According to r²SCAN+rVV10, the neutral tellurium vacancy in Sc2GeTe4 in No. 12 (site 4i at 0.12 0 0.46, Te-rich) has an energy of formation with atoms fixed at their unrelaxed positions of 3.52 eV and a ΔM_tot of 0.0 μB. According to r2SCAN, Cu3KRb4F12 in No. 139 has a zz component of the Rb electric-field-gradient tensor in its principal axis system of 3.05 ×10²¹ V/m², a ηQ(Rb) of 0.27, an abs(CQ) for Rb of 9.85 MHz, a highest NQR transition frequency for Rb of 4.98 MHz, a zz component of the K electric-field-gradient tensor in its principal axis system of -1.38 ×10²¹ V/m² and a ηQ(K) of 0.00. According to r²SCAN+rVV10, Cs3SbS4·H2O in P21/c has an electron effective mass along a direction 3° from the reciprocal axis c* of 0.81 m0, a conduction-band effective mass at 3° from the a axis of 1.3 m0 and an electron effective mass along b of 1.3 m0. In the lab, Nb4Ba5O15 (P-3m1) shows a band gap of 3.85 eV (layered perovskite). According to HSE06, hexagonal perovskite Nb4Ba5O15 has a calculated bandgap of 4.15 eV.